Task: estimate the PET-MAD-S 1.6 (machine-learned potential) result for monoclinic Ge2BiSbS6 (Cm).
Answer: enthalpy of formation -0.26 eV/atom

Task: estimate the DFT (r2SCAN) result for orthorhombic GdMnGe (Pnma).
Answer: average Bader charge of Gd 1.36 e, average Bader charge of Mn 0.27 e and average Bader charge of Ge -1.63 e

Q: What does DFT (r2SCAN) give for orthorhombic Sr3Al2Ge3 (Cmcm) (remark: metallic, and in good metals electrons carry most of the heat)?
A: The bulk/shear modulus ratio is 1.66, the longitudinal wave velocity is 4.19 km/s, the transverse elastic wave velocity vt is 2.42 km/s, the vm is 2.69 km/s, the Debye temp. is 271 K and the minimum lattice thermal conductivity is 0.58 W/(m·K).

Q: What does DFT (r2SCAN) give for monoclinic Sr4O3F2 (C2/m)?
A: The elastic modulus c46 is -7.5 GPa.

Q: What does DFT (PBEsol) give for BaLaTi2O6 (P4/mmm)?
A: The density of states within about 0.4 eV of the Fermi energy is 0.267 states/eV per atom.

Q: What does DFT (r2SCAN) give for cubic ZrNiPtAl (F-43m)?
A: The minimum Ni–Al interatomic distance is 2.72 Å, the minimum Zr–Ni interatomic distance is 2.72 Å and the minimum Zr–Pt interatomic distance is 2.72 Å.

Q: What does r2SCAN + SOC give for half-Heusler LuNiSb (F-43m) (remark: The undoped crystal's own electrons and holes change the coefficient by 10 μV/K or more up to 10¹⁸ per cm³ at 300 K, up to 10¹⁹ at 600 K and up to 10²⁰ at 900 K, and the second set's often at heavier doping and lower temperature too. Those values hang on the gap, and on giving electrons and holes the same relaxation time. HSE06 gives these bands a gap of 0.31 eV)?
A: The intrinsic Seebeck coefficient at room temperature with DOS scattering is 439 μV/K, the intrinsic Seebeck coefficient at 600 K with DOS scattering is 234 μV/K and the intrinsic Seebeck coefficient at 900 K with DOS scattering is 157 μV/K.

Q: What does hybrid DFT (HSE06) give for delafossite AgInO2 (R-3m)?
A: The computed bandgap is 1.62 eV.
As measured, it has a band gap of 1.92 eV (α, delafossite).

Task: estimate the DFT (r2SCAN) result for Sc2NbC2 (C2/c).
Answer: σ_abs/V for a small spherical nanoparticle in water at λ = 400–700 nm 16 μm²/μm³ and σ_abs/V for a small spherical nanoparticle in water at λ = 700–1350 nm 8.4 μm²/μm³

Task: estimate the DFT (PBEsol) result for cubic Ca2Pb (Fm-3m).
Answer: min. optical phonon freq. at Γ (imag. as negative) 127.3 1/cm, mean κ_lat (T = 300 K) 3.768 W/(m·K) and directionally averaged lattice thermal conductivity at room temperature without isotope scattering 3.810 W/(m·K)

Q: What does DFT (r2SCAN) give for tetragonal GaHfSbO6 (P42nm)?
A: The electron Fröhlich coupling constant is 1.47, the stabilisation energy of the electron polaron is 113 meV, the electron polaron effective mass is 0.48 m0, the Fröhlich coupling constant α for holes is 3.20, the hole polaron binding energy is 252 meV and the effective mass of the hole polaron is 3.5 m0.

Task: estimate the r2SCAN+rVV10 result for monoclinic In2ZrBr4Cl2 (C2/m).
Answer: mean Bader basin volume V_Bader of In 30.3 Å^3, mean Bader basin volume V_Bader of Zr 12.2 Å^3, mean Bader basin volume V_Bader of Br 34.4 Å^3 and mean Bader basin volume V_Bader of Cl 29.9 Å^3

Task: estimate the DFT (r2SCAN) result for rhombohedral Sc4MgAgIn2 (R-3m).
Answer: interband ε2 averaged over 800–2500 nm 30

Task: estimate the DFT (r2SCAN) result for tetragonal ordered AuGa1.5Al0.5 (P-4m2).
Answer: σ_abs/V for a small spherical nanoparticle in water at λ = 400–700 nm 14 μm²/μm³ and σ_abs/V for a small spherical nanoparticle in water at λ = 700–1350 nm 3.8 μm²/μm³

Q: What does r2SCAN+rVV10 with HSE06 band edges give for a Bi2Te3/PbBi2Te4 van der Waals heterostructure (remark: this method failed a lab check: barrier for holes)?
A: The valence-band edge of the bottom layer above that of the top layer is 0.0417 eV.

Task: estimate the r2SCAN+rVV10 result for triclinic CsAgSb2Cl8 (P-1).
Answer: V/N 29.1 Å³ per atom